## NaLaBiI in P4/mmm
r2SCAN results
cell volume V: 143.5 Å³
number of atoms in the cell: 4

## tetragonal ZnTiZr in I4mm
LDA results
unit-cell volume: 103.0 Å³
number of formula units Z: 2
volume per atom: 17.16 Å³

## rhombohedral Fe$_{3}$Cr in R-3m
BLYP results
remark: doubtful
unit cell volume (hexagonal axes, Z = 3): 142.7 Å³

## orthorhombic In$_{2}$Ba in Imma
r²SCAN+rVV10 results
volume of the unit cell (Z = 4): 382.5 Å³
volume per atom: 31.87 Å³

## monoclinic Ti$_{15}$Ca$_{8}$GeO$_{40}$ in Cm
r²SCANh results
unit cell volume (Z = 2): 1627 Å³
volume per atom: 12.71 Å³

## hexagonal Ag$_{2}$Nb in P6/mmm
LDA results
unit cell volume (3 atoms): 48.61 Å³
volume per atom: 16.20 Å³

## rock salt LaN
PBEsol results
volume of the unit cell (Z = 4): 145.0 Å³

## Pb2SnGe in P-4m2
r2SCAN results
cell volume V: 141.0 Å³
number of formula units Z: 1